Computed values

holmium monosulfide in Fm$\bar{3}$m was studied in DFT (r2SCAN), where its L* equals 92, its a* coordinate in CIELAB color space equals -5, its CIELAB yellow-blue coordinate b* equals 25 and its chroma C* equals 25.
Ga$_3$Nb$_2$Hf$_3$ in P6$_3$/mcm was studied in DFT (r2SCAN), where its L* equals 79, its a* coordinate in CIELAB color space equals -3, its CIELAB yellow-blue coordinate b* equals 5 and its chroma C* equals 6.
Within DFT (r2SCAN), BaMgIrIn2 in P4/mmm is found to have a L* of 74, an a* coordinate in CIELAB color space of -1, a CIELAB yellow-blue coordinate b* of -3 and a chroma C* of 3.
BiSnAu$_2$ in R$\bar{3}$m was studied in DFT (r2SCAN), where its L* equals 92, its a* coordinate in CIELAB color space equals -1, its CIELAB yellow-blue coordinate b* equals -2 and its chroma C* equals 2.
Rh2MnIn in Fm-3m was studied in DFT (r2SCAN), where its L* equals 77, its a* coordinate in CIELAB color space equals 0.00, its CIELAB yellow-blue coordinate b* equals 2 and its chroma C* equals 2.
Sn$_2$Pd$_4$MgLa in R$\bar{3}$m was studied in DFT (r2SCAN), where its L* equals 73, its a* coordinate in CIELAB color space equals 10, its CIELAB yellow-blue coordinate b* equals 10 and its chroma C* equals 15.
YSc2RhAl3Si2 in Amm2 was studied in DFT (r2SCAN), where its L* equals 75, its a* coordinate in CIELAB color space equals 2, its CIELAB yellow-blue coordinate b* equals -2 and its chroma C* equals 3.
Within DFT (r2SCAN), CdAu$_3$ in Pm$\bar{3}$m is found to have a L* of 84, an a* coordinate in CIELAB color space of 9, a CIELAB yellow-blue coordinate b* of 9 and a chroma C* of 13.
Ni$_4$La$_2$GeSi$_3$ in P$\bar{4}$m2 was studied in DFT (r2SCAN), where its L* equals 73, its a* coordinate in CIELAB color space equals -3, its CIELAB yellow-blue coordinate b* equals 5 and its chroma C* equals 6.
AlW$_2$Si$_3$ in P4mm was studied in DFT (r2SCAN), where its L* equals 70, its a* coordinate in CIELAB color space equals -1, its CIELAB yellow-blue coordinate b* equals -3 and its chroma C* equals 3.
Ta6Nb2Au in C2/m was studied in DFT (r2SCAN), where its L* equals 83, its a* coordinate in CIELAB color space equals 1, its CIELAB yellow-blue coordinate b* equals 8 and its chroma C* equals 8.
Pt$_2$Rh$_3$Ru$_4$ in C2/m was studied in DFT (r2SCAN), where its L* equals 91, its a* coordinate in CIELAB color space equals 0.00, its CIELAB yellow-blue coordinate b* equals 1 and its chroma C* equals 2.